strontium lithium nitridoaluminate (LiSrAl₃N₄) in P1̄
functional: DFT (r2SCAN)
Fröhlich α (electrons): 1.64
binding energy of the electron polaron: 105 meV
polaron mass for electrons: 0.71 m₀
Fröhlich polaron coupling constant for holes: 2.49
hole polaron stabilization energy: 162 meV
polaron-renormalised hole mass: 2.0 m₀

monoclinic germanium arsenide, for T = 600 K
functional: r2SCAN+rVV10
cubic force at classical thermal amplitudes (% of harmonic): 21
four-phonon percentage of the total scattering rate of heat-carrying phonons: 13
coherences' conductivity κ_C as a percentage of total lattice thermal conductivity: 1

wurtzite zinc telluride, +2.4% equibiaxial strain in (101̄0), other strain components zero
functional: PET-MAD-S 1.6 (machine-learned potential)
ΔE vs. the undeformed cell: 11.05 meV atom⁻¹
mean biaxial stress (tension positive): 2.444 GPa

Se₀.₇₉As₀.₁₆P₀.₀₅ glass
functional: r2SCAN with HSE06's shift
remark: a learned potential made the glass
n(1550 nm): 2.744

amorphous Hf0.9La0.1O1.95 on Si
functional: dielectric-dependent PBE0
remark: a learned potential made the glass; this method failed its lab check
computed energy gap of the insulator: 6.077 eV

Cu₄PdSb in F4̄3m, under an applied pressure of 12 GPa
functional: DFT (PBEsol)
average DOS within approximately ±0.2 eV of the Fermi level: 0.369 states/eV per atom

CdSbP in C2, P-site O
functional: r2SCAN+rVV10 with HSE06 band edges
trap level E_t − E_v (1+/0): 0.70 eV
trap depth E_c − E_t (1+/0): 0.01 eV

NbTi₂HfN₄ in P2/m
functional: DFT (r2SCAN)
N 2p electron count per atom (filled states): 4.2
occupied N 2p band centre relative to E_F: -5.75 eV

MoAg₂O₅ in P1̄
functional: r2SCAN+U
shear elastic modulus: 13 GPa
tensile modulus: 36 GPa

Zn₂HgMg₂Se₅ in I4̄m2, for T = 300 K
functional: r2SCAN+rVV10
cubic force at classical thermal amplitudes (% of harmonic): 23
four-phonon percentage of the total scattering rate of heat-carrying phonons: 25
coherences' conductivity κ_C as a percentage of total lattice thermal conductivity: 5

BaSnZrTiO6 in P4mm
functional: DFT (r2SCAN)
remark: doubtful
electron band mass: 0.88 m₀

Mn₅Ta₄Zr in P4/mmm
functional: DFT (r2SCAN)
interband part of Im ε(ω) at a photon energy of 0.5 eV: 26
interband part of Im ε(ω) at a photon energy of 0.75 eV: 14
interband part of Im ε(ω) at a photon energy of 1 eV: 13
interband part of Im ε(ω) at a photon energy of 1.25 eV: 14
interband part of Im ε(ω) at a photon energy of 1.5 eV: 23
interband part of Im ε(ω) at a photon energy of 2 eV: 34

C-type scandium oxide, pair made of an O vacancy and a Sc vacancy
functional: hybrid DFT (HSE06)
complex binding energy (energy cost of separating the pair) for (V(O)-V(Sc))¹⁻ from V(O)²⁺ + V(Sc)³⁻: 2.56 eV
complex binding energy (energy cost of separating the pair) for (V(O)-V(Sc))²⁻ from V(O)¹⁺ + V(Sc)³⁻: 1.34 eV
complex binding energy (energy cost of separating the pair) for (V(O)-V(Sc))³⁻ from V(O)⁰ + V(Sc)³⁻: 0.15 eV

SrLiAsS₃ in P2₁/c
functional: DFT (r2SCAN)
volume per atom: 23.6 Å3/atom

zirconium silicon telluride (ZrSiTe) in P4/nmm, conduction electrons
functional: r2SCAN + SOC
remark: The undoped crystal's own electrons and holes change the coefficient by 10 μV/K or more up to 10²¹ per cm³ at 300 K, up to 10²¹ at 600 K and up to 10²¹ at 900 K, and the second set's often at heavier doping and lower temperature too. Those values hang on the overlap, and on giving electrons and holes the same relaxation time. r2SCAN can close a real gap. HSE06 gives these bands no gap
Seebeck coefficient at 300 K and a carrier concentration of 1e+20 cm⁻³: -4 μV K⁻¹
Seebeck coefficient at 300 K and a carrier concentration of 1e+21 cm⁻³: -1 μV K⁻¹

BaSr5 in C2/m
functional: DFT (r2SCAN)
density: 2.75 g/cm³

MoTi₂Sb in P4/mmm
functional: DFT (PBEsol)
remark: without LO-TO splitting
top zone-centre optical mode: 285 cm^-1

Pb₃LiK₃O₈ in R3̄m
functional: DFT (r2SCAN)
volume per atom: 15.7 Å3/atom

C₆H₄Br₂O in P2₁/c
functional: r2SCAN+rVV10
average volume of carbon atoms by Bader partitioning: 10.3 Å3
average volume of hydrogen atoms by Bader partitioning: 5.2 Å3
average volume of oxygen atoms by Bader partitioning: 15.0 Å3
average volume of bromine atoms by Bader partitioning: 34.8 Å3

Ba6Re2ON6 in R-3
functional: PBEsol+DMFT at 600 K
DMFT magnetic-ion character of the band-edge states (lesser of the two edge values, 0 if there is no gap or a broad band defines it): 0.00 %

CaBa₂C₆O₆N₆ in R3̄, O-site F, equilibrated with the crystal's decomposition phases
functional: r2SCAN with HSE06 band edges
remark: further charges may be stable
formation energy (E_F = E_g/2): 2.43 eV

InNiTi in P6̄2m
functional: DFT (r2SCAN)
total magnetic moment per atom: 0.21 μB/atom

junction between In₀.₀₆₂₅Al₀.₅Ga₀.₄₃₇₅N and AlN, strained to Al₀.₃₇₅Ga₀.₆₂₅N (0001)
functional: HSE06 + SOC
remark: this method failed a lab check: barrier for holes
E_v(In₀.₀₆₂₅Al₀.₅Ga₀.₄₃₇₅N) - E_v(AlN): 0.400 eV

InCo₃Ti₂ in P3̄m1
functional: r2SCAN + SOC
net spin magnetization: 0.28 T